DFT results

Calculations on Cd2MgS4Sn [P3m1, trigonal] with r2SCAN meta-GGA yield a volume of the conventional unit cell of 212.5 Å³ and a number of atoms in the cell of 8. Calculations on H2NNa [C2, monoclinic] with DFT (PBEsol) yield a volume of the unit cell of 79.73 Å³ and a number of atoms in the cell of 8. Calculations on Li4SiO4 [P-1] with MACE-MPA-0 (machine-learned potential) yield a volume of the unit cell (Z = 2) of 173.0 Å³ and a volume per atom of 9.611 Å³. Calculations on NaO5V2 [P21/m, monoclinic] with DFT (PBEsol) yield a unit cell volume of 249.3 Å³ and a number of formula units Z of 2. With r2SCAN meta-GGA, we obtain for Co2Ge2Sr [I4/mmm, tetragonal] a volume of the unit cell (10 atoms) of 179.2 Å³ and a volume per atom of 17.92 Å³. With DFT (PBEsol), we obtain for CoPt3Si8 [Pmmm, orthorhombic] a unit-cell volume (Z = 1) of 179.8 Å³ and a volume per atom of 14.98 Å³. Calculations on Au4ScY3 [P4/mmm, tetragonal] with DFT (PBEsol) yield a unit-cell volume (Z = 1) of 171.7 Å³. Calculations on BCu3I6 [P1, triclinic] with HSE06+D3 yield a unit-cell volume of 282.2 Å³, a number of formula units Z of 1 and a volume per atom of 28.22 Å³.